Calculated properties

| formula | space group | case | functional | remark | result |
|---|---|---|---|---|---|
| Rb$_{3}$AgO$_{3}$ | P-1 | - | r2SCAN | - | DOS effective mass m$_{d}$* of the conduction band 19 m_e; 300 K effective density of conduction-band states N$_{C}$ 2.1e+21 cm⁻³; energy of the next conduction band above the lowest one 0.44 eV; effective hole mass 12 m_e; hole density-of-states effective mass 14 m_e; effective density of states at the valence band edge at 300 K 1.3e+21 cm⁻³ |
| MgCd2ZnSe4 | Amm2 | - | r2SCAN | - | frequency of the lowest Γ-point optical mode (negative values denote imaginary frequencies) 36.93 cm^-1; κ$_{l}$,avg (300 K) 6.206 W/mK; average κ$_{L}$ at 300 K (isotopically pure) 6.359 W/mK |
| LaIn$_{2}$ | Fd-3m | - | r2SCAN | - | n(La 5d) per atom summed over filled states 2.2; La 5d-band center vs. E$_{F}$ (occupied states) -1.65 eV; n(La 4f) per atom summed over filled states 0.1; La 4f-band center vs. E$_{F}$ (occupied states) -1.14 eV; n(In 5s) per atom summed over filled states 1.1; In 5s-band center vs. E$_{F}$ (occupied states) -5.58 eV |
| TiGeTe$_{4}$ | Cmc2$_{1}$ | - | rev-vdW-DF2 | - | formation energy from the elements -0.38 eV/atom |
| LaOCl/SnS bilayer | - | - | r²SCAN+rVV10 with HSE06 band edges | this method failed a lab check: barrier for holes | VBM of SnS relative to LaOCl 3.02 eV |
| MgCdZnSe$_{3}$ | Imm2 | Fe on the Zn site (Fe$_{\mathrm{Zn}}$), on 1 of 5 sublattice sites | r2SCAN | - | substitution energy E$_{sub}$ 1.16 eV |
| MgAl$_{2}$Te$_{4}$ | I-4 | - | r²SCAN and r²SCAN+rVV10 | signs depend on the cell's orientation | electronic contribution to the electro-optic coefficient r41 -2.67 pm/V; electronic contribution to the electro-optic coefficient r63 -2.76 pm/V; electronic contribution to the electro-optic coefficient r13 0.70 pm/V; electronic contribution to the electro-optic coefficient r51 0.68 pm/V |
| Cs$_{3}$CeY$_{3}$Se$_{8}$ | R-3m | - | r²SCAN+rVV10 | - | distance to the convex hull 16 meV per atom; cohesion energy 4.76 eV/atom; crystallographic density D$_{x}$ 4.68 g/cc |
| Ta(111)/HfSe$_{2}$ monolayer junction | - | - | r²SCAN+rVV10 | - | unrelaxed work of adhesion 1.87 J m⁻²; height of the monolayer above the substrate surface 1.90 angstrom; contact work function 3.75 eV; shift of the vacuum level caused by the 2D overlayer 1.09 eV |
| LaNi$_{2}$ | I4$_{1}$/amd | - | r2SCAN | - | plasma frequency 2.94 eV; root mean square (RMS) electron velocity on the Fermi surface 2.77 ×10⁵ m/s; ρλ 17.4 ×10⁻¹⁶ Ω m²; lowest free-carrier plasma energy 2.16 eV; maximum plasma frequency 3.26 eV; ρλ product along the best axis 14.7 ×10⁻¹⁶ Ω m² |
| LuCoO$_{3}$ perovskite | - | - | r²SCAN+U | - | effective mass of electrons 1.50 m_e |
| BaCrO4 | Cmcm | - | r²SCAN + spin-orbit coupling | - | energy separation of the spin-split valence bands 0.00 meV; valence-band spin-splitting strength α$_{v}$ 0.00 eV Å; conduction-band spin splitting 0.00 meV; SOC-induced spin-splitting parameter α (conduction band) 0.00 eV Å |